First-principles data

Crystal & Symmetry & System & Method & Remark & Result \\
\hline
a-Si42.86N57.14 & - & C_N center, avg. over sites & r²SCAN & the same calculation in HSE06 failed its lab check in oxides; a learned potential made the glass & trap level Et − Ev (+/2+) -0.45 eV; trap level Et − Ev (0/+) 0.81 eV; trap level Et − Ev (-/0) 1.13 eV; trap level Et − Ev (-/+) 0.97 eV \\
BaZn3V2O8(OH)2 & R-3m & Mo_V center & r2SCAN with HSE06 band edges & further charges may be stable; By its imaginary polar vibration the perfect crystal would distort at 0 K, and these numbers are for the undistorted form & trap level Et − Ev (0/+) 3.85 eV; trap depth Ec − Et (0/+) 0.81 eV \\
sodium lutetium sulfide & R-3m & Ni_Lu center & HSE & - & trap level Et − Ev (0/+) 0.33 eV; trap depth Ec − Et (0/+) 2.94 eV; trap level Et − Ev (-/0) 0.61 eV; trap depth Ec − Et (-/0) 2.67 eV; trap level Et − Ev (2-/-) 3.04 eV; trap depth Ec − Et (2-/-) 0.24 eV \\
Cu6NbVTe8 & P-42m & Ti_Nb center & HSE & - & trap level Et − Ev (-/0) 0.07 eV; trap depth Ec − Et (-/0) 1.29 eV \\
IGZO & R3m & Sn_Zn center & r2SCAN with HSE06 band edges & further charges may be stable & trap level Et − Ev (+/2+) 2.90 eV; trap depth Ec − Et (+/2+) 0.11 eV; trap depth Ec − Et (0/+) 0.03 eV \\
InSiTe3 & C2/m & H_i center & HSE & further charges may be stable & trap level Et − Ev (-/+) 1.00 eV; trap depth Ec − Et (-/+) 0.09 eV \\
ferroelectric lithium metaniobate & R3c & Fe_Nb center & r2SCAN with HSE06 band edges & further charges may be stable & trap level Et − Ev (0/3+) 1.22 eV; trap depth Ec − Et (0/3+) 3.81 eV; trap level Et − Ev (2-/0) 2.23 eV; trap depth Ec − Et (2-/0) 2.80 eV; trap level Et − Ev (3-/2-) 4.20 eV; trap depth Ec − Et (3-/2-) 0.83 eV \\
monoclinic hafnium(IV) oxide & - & La_Hf center & r2SCAN with HSE06 band edges & - & trap level Et − Ev (-/0) 0.79 eV; trap depth Ec − Et (-/0) 4.90 eV \\
diamond cubic elemental silicon & Fd-3m & Au_Si–Al_Si center & HSE & - & trap level Et − Ev (0/+) 0.16 eV; trap depth Ec − Et (0/+) 0.99 eV; trap level Et − Ev (-/0) 0.59 eV; trap depth Ec − Et (-/0) 0.55 eV; trap level Et − Ev (2-/-) 0.99 eV; trap depth Ec − Et (2-/-) 0.16 eV \\
magnesium monoxide & Fm-3m & N_O–F_O center & r²SCAN & F_O–N_O(+4) may not be converged & trap level Et − Ev (2+/4+) -1.02 eV \\
tetragonal zirconium(IV) oxide & - & Cu_i center & DD-RSH-CAM & further charges may be stable & trap level Et − Ev (+/2+) 3.61 eV; trap depth Ec − Et (+/2+) 3.05 eV; trap level Et − Ev (-/+) 5.81 eV; trap depth Ec − Et (-/+) 0.85 eV \\